crystal	symmetry	theory	result
SrInAlTe4	P4/nbm	r²SCAN	unit cell volume (14 atoms) 501.2 Å³
MgRu2Sb2	I4/mmm	r²SCAN	unit cell volume 209.2 Å³; number of atoms in the cell 10